Simulation summary

| Formula | Symmetry | Method | Cell volume V [Å³] | Number of atoms in the cell | Volume per atom [Å³] |
|---|---|---|---|---|---|
| 6H-ZnS | P6₃mc | PBEsol+D3 | 229.5 | 12 | 19.12 |